First-principles data

* Zr2MnRu5Si2 (P4/mbm): r2SCAN meta-GGA computed band gap 0.0 eV
* C6H9GdO9 (P21): r2SCAN+rVV10 hole mass (along b) 2.4 m_e, hole mass (at 16° from the normal to the bc plane) 4.2 m_e, hole mass (at 16° from c) 7.2 m_e
* K3Na2RhF9 (C2/m): r2SCAN meta-GGA mean Bader basin volume (K) 19.9 Å³, mean Bader basin volume (Na) 7.7 Å³, mean Bader basin volume (Rh) 10.4 Å³, mean Bader basin volume (F) 16.0 Å³
* ZnLi2GeO4 (Pc): r2SCAN meta-GGA lattice thermal conductivity along a at 300 K by the Boltzmann equation in r2SCAN 15.22 W/(m K), lattice thermal conductivity along b at 300 K by the Boltzmann equation in r2SCAN 13.05 W/(m K), lattice thermal conductivity along c at 300 K by the Boltzmann equation in r2SCAN 13.18 W/(m K), free path beyond which half of the heat is carried at 300 K by the Boltzmann equation in r2SCAN 110.7 nm, mean lattice thermal conductivity with one isotope of each element at 300 K by the Boltzmann equation in r2SCAN 14.03 W/(m K), share of the heat-carrying phonons' scattering that is by four-phonon collisions at 300 K by the Boltzmann equation in r2SCAN 4.0 %